Computed values

- ordered PtSe0.25S0.75 (P-4m2), for T = 600 K: r2SCAN median mean free path of heat-carrying phonons 68 nm, thermal-conductivity-weighted median phonon group velocity 2.3 km s⁻¹, median heat-carrier lifetime 28 ps
- CdSe (P63mc), at 300 K: r2SCAN+rVV10 median mean free path of heat-carrying phonons 95 nm, thermal-conductivity-weighted median phonon group velocity 1.6 km s⁻¹, median heat-carrier lifetime 60 ps
- HfAgSi2O7 (C2), for T = 300 K: r2SCAN median mean free path of heat-carrying phonons 7.7 nm, thermal-conductivity-weighted median phonon group velocity 2.9 km s⁻¹, median heat-carrier lifetime 2.4 ps
- AuCuY2O4 (P-6m2), for T = 600 K: r2SCAN median mean free path of heat-carrying phonons 29 nm, thermal-conductivity-weighted median phonon group velocity 2.8 km s⁻¹, median heat-carrier lifetime 10 ps
- SnFeAg2S4 (I-42m), for T = 300 K: r2SCAN median mean free path of heat-carrying phonons 22 nm, thermal-conductivity-weighted median phonon group velocity 1.8 km s⁻¹, median heat-carrier lifetime 10 ps
- pyrite-type CdSe2, for T = 300 K: r2SCAN+rVV10 median mean free path of heat-carrying phonons 26 nm, thermal-conductivity-weighted median phonon group velocity 1.8 km s⁻¹, median heat-carrier lifetime 14 ps
- CrBaP2O7 (P-1), for T = 300 K: r2SCAN+U median mean free path of heat-carrying phonons 11 nm, thermal-conductivity-weighted median phonon group velocity 2.3 km s⁻¹, median heat-carrier lifetime 4.5 ps
- RbC4O2N2H3S (C2/m), at 300 K: r2SCAN median mean free path of heat-carrying phonons 3.2 nm, thermal-conductivity-weighted median phonon group velocity 1.8 km s⁻¹, median heat-carrier lifetime 1.9 ps
- SnFeLaSrO6 (Pc), for T = 600 K: r2SCAN+U median mean free path of heat-carrying phonons 27 nm, thermal-conductivity-weighted median phonon group velocity 3.2 km s⁻¹, median heat-carrier lifetime 6.2 ps
- IrSiSe (P21/c), for T = 300 K: r2SCAN median mean free path of heat-carrying phonons 160 nm, thermal-conductivity-weighted median phonon group velocity 2.8 km s⁻¹, median heat-carrier lifetime 55 ps
- BaSm2S4 (Pnma), at 300 K: r2SCAN+rVV10 median mean free path of heat-carrying phonons 33 nm, thermal-conductivity-weighted median phonon group velocity 2.2 km s⁻¹, median heat-carrier lifetime 14 ps
- pekovite (SrSi2B2O8), for T = 300 K: r2SCAN median mean free path of heat-carrying phonons 37 nm, thermal-conductivity-weighted median phonon group velocity 3.7 km s⁻¹, median heat-carrier lifetime 9.3 ps
- Zr2Se (Pnnm), at 600 K: r2SCAN median mean free path of heat-carrying phonons 13 nm, thermal-conductivity-weighted median phonon group velocity 2.4 km s⁻¹, median heat-carrier lifetime 5.9 ps
- IrFeMgO6 (P-31c), for T = 600 K: r2SCAN+U median mean free path of heat-carrying phonons 16 nm, thermal-conductivity-weighted median phonon group velocity 3.1 km s⁻¹, median heat-carrier lifetime 3.7 ps
- Sc2YN3 (Immm), for T = 300 K: r2SCAN median mean free path of heat-carrying phonons 30 nm, thermal-conductivity-weighted median phonon group velocity 4.6 km s⁻¹, median heat-carrier lifetime 5.3 ps
- strontium zirconium selenide (Pnma), for T = 600 K: r2SCAN+rVV10 median mean free path of heat-carrying phonons 4.5 nm, thermal-conductivity-weighted median phonon group velocity 2.0 km s⁻¹, median heat-carrier lifetime 2.4 ps